First-principles data

BiCdSrH in R3̄m, No. 166, element: Sr by PBEsol, harmonic -> 1D u_rms (Sr, 298 K, PBEsol) 0.153 Å